At the r2SCAN+U level, KBa2Ni2F9 in R3m shows a volume of the unit cell (hexagonal axes) of 595.1 Å³ and a number of formula units Z of 3.
At the r2SCAN level, Tb2NiSi in Amm2 shows a unit-cell volume (Z = 2) of 171.0 Å³.